CrF6MoTl (space group C2/c, No. 15)
functional: r2SCAN+U
cell volume (Z = 4): 650.5 Å³

AsCu2GeP (space group P4mm, No. 99)
functional: DFT (PBE)
unit cell volume: 90.36 Å³
number of formula units Z: 1

I2MoO2 (space group C2/c, No. 15)
functional: rVV10
unit cell volume: 502.8 Å³
number of atoms in the cell: 20
volume per atom: 25.14 Å³

CN3Nb4 (space group P2/m, No. 10)
functional: HSE12
unit cell volume (8 atoms): 84.10 Å³
volume per atom: 10.51 Å³

ordered In0.5Al0.5Sb (space group P-4m2, No. 115)
functional: r2SCAN+D3(BJ)
unit cell volume (4 atoms): 126.9 Å³

RbNa2OCl (space group P4/mbm)
functional: DFT (PBEsol)
volume of the conventional unit cell: 226.8 Å³
number of atoms in the cell: 10

F7Fe2Tl (space group P4/mbm, No. 127)
functional: r2SCAN+U
volume of the unit cell (20 atoms): 294.6 Å³
volume per atom: 14.73 Å³

P16SiSr8Zn15 (space group P3m1, No. 156)
functional: LAK
cell volume V: 848.0 Å³
number of atoms in the cell: 40

ordered SnS1.25Te0.75 (space group R3m, No. 160)
functional: PET-OMat-S (machine-learned potential)
conventional cell volume (hexagonal axes, 36 atoms): 1018 Å³
volume per atom: 28.27 Å³

CoCuGaSb (space group Pmc21)
functional: DFT (PBEsol)
cell volume (Z = 2): 121.1 Å³

Cd4S2SeTe (space group I-42m)
functional: Stillinger-Weber (force field)
volume of the unit cell: 442.7 Å³
number of formula units Z: 2

N2RuVZr (space group R3m, No. 160)
functional: DFT (PBEsol)
cell volume V (hexagonal axes): 170.1 Å³
number of formula units Z: 3

Hf2O8SiTi (space group Cmm2, No. 35)
functional: LDA+U
unit cell volume (Z = 2): 252.8 Å³

CdHgS2 (space group P-4m2)
functional: r2SCAN meta-GGA
volume of the unit cell: 103.2 Å³
number of formula units Z: 1

L12 Pd3Sn
functional: SCAN
cell volume: 63.40 Å³
number of formula units Z: 1

Ca4RhZn (space group F-43m, No. 216)
functional: r2SCAN meta-GGA
cell volume V: 2696 Å³
number of atoms in the cell: 96

MnNa2P2Zn (space group P-4m2, No. 115)
functional: DFT (PBE)
volume of the unit cell (6 atoms): 112.1 Å³

Ir2LiSc4 (space group R-3m, No. 166)
functional: PET-OMat-S (machine-learned potential)
volume of the conventional unit cell (hexagonal axes, Z = 3): 405.5 Å³

Au2I4BrCl (space group Pm)
functional: DFT (PBEsol)
volume of the conventional unit cell (8 atoms): 279.4 Å³

CoGeMo (space group P-62m, No. 189)
functional: PET-OMat-S (machine-learned potential)
volume of the conventional unit cell: 121.8 Å³
number of formula units Z: 3

LaS8Sc6 (space group R-3, No. 148)
functional: DFT (PBE)
volume of the unit cell (hexagonal axes, Z = 3): 1033 Å³

Sc2SnSiO7 (space group Cm)
functional: rigid-ion Morse (force field)
remark: doubtful: it relaxed to a cell whose proportions differ from the given one's by over 8%
unit-cell volume (22 atoms): 295.9 Å³

Fe2Co3 (space group R-3m)
functional: DFT-LDA
cell volume (hexagonal axes): 156.9 Å³
number of atoms in the cell: 15
volume per atom: 10.46 Å³

Au3BrPRb (space group P3m1, No. 156)
functional: AM05
conventional cell volume (Z = 1): 170.5 Å³

Cu (space group I4/mmm, No. 139)
functional: DFT (PBEsol)
volume of the unit cell: 22.81 Å³
number of atoms in the cell: 2
volume per atom: 11.40 Å³

Co3GaTi2 (space group R-3m, No. 166)
functional: DFT (PBEsol)
volume of the unit cell (hexagonal axes): 222.9 Å³
number of formula units Z: 3
volume per atom: 12.38 Å³

LaAu4Ga3 (space group P4/mmm)
functional: PET-OMAD-S (machine-learned potential)
conventional cell volume: 156.7 Å³
number of atoms in the cell: 8

CuLaPb (space group P63/mmc, No. 194)
functional: r2SCAN+rVV10
volume of the unit cell (6 atoms): 152.6 Å³

MoRuV2 (space group P4/mmm, No. 123)
functional: DFT-LDA
unit cell volume (Z = 1): 52.82 Å³

ilmenite-type CaO3Sn
functional: vdW-DF
unit cell volume (hexagonal axes, 30 atoms): 434.6 Å³

CsF6RbTe (space group P3, No. 143)
functional: r2SCAN meta-GGA
volume of the conventional unit cell (Z = 1): 169.0 Å³

AgPtTi (space group P4/nmm, No. 129)
functional: MACE-MPA-0 (machine-learned potential)
volume of the unit cell: 99.71 Å³
number of formula units Z: 2